DFT results

At the r2SCAN+SOC level, a Sc-on-Ba substitution (ScBa) in barium niobium oxide (Ba2Nb5O9) (P4/mmm) (1-in-4 replacement) shows a substitutional energy of 2.65 eV.
According to r²SCAN, Y2CuGa2 intermetallic (P4/mbm) has an electric field gradient Vzz at Ga of -9.19 ×10²¹ V/m², an asymmetry parameter of the electric field gradient at Ga of 0.16, a magnitude of CQ(Ga) of 38.0 MHz and a highest nuclear quadrupole resonance frequency of gallium of 19.1 MHz.